trigonal HfMo3O8 (hafnium molybdenum oxide) (P3m1, No. 156) / r2SCAN / shear modulus G: 115 GPa / E: 290 GPa
monoclinic Sr2PdSi2 (strontium palladium silicide) (C2/m, No. 12) / r2SCAN / Fermi-level DOS projected onto Sr 4d orbitals (per eV per Sr atom): 0.40 / Fermi-level DOS projected onto Pd 4d orbitals (per eV per Pd atom): 0.26 / Fermi-level DOS projected onto Si 3p orbitals (per eV per Si atom): 0.68
orthorhombic AlInP2Se8 (P222, No. 16) / r2SCAN+rVV10 / formation energy relative to the convex hull: 81 meV/atom / E_coh: 3.27 eV per atom / density ρ: 3.86 g/cm3
orthorhombic SnAsSe (Pnna, No. 52) / rev-vdW-DF2 / mh* (harmonic average over directions): 0.517 m_0
(11-20) trigonal CoSrAsO6 surface (P312, No. 149), 7.3 Å thin film / r2SCAN / highest spin magnetic moment among all atomic sites: 1.177 μ_B
monoclinic Ni2Rb2PoO6 (C2/m, No. 12) / r2SCAN+U / formation energy relative to the convex hull: 5 meV/atom / density ρ: 5.92 g/cm3 / ΔEf with SOC: -1.229 eV per atom
monoclinic La2ScCrS6 (lanthanum scandium chromium sulfide) (P2_1/c, No. 14) / r2SCAN / mean Bader charge on lanthanum atoms: 1.96 e / mean Bader charge on scandium atoms: 1.85 e / mean Bader charge on chromium atoms: 1.44 e / mean Bader charge on sulfur atoms: -1.20 e
orthorhombic Pd-Zn-Al compound Pd5ZnAl2 (Pbam, No. 55) / r2SCAN / formation energy per atom: -0.7 eV per atom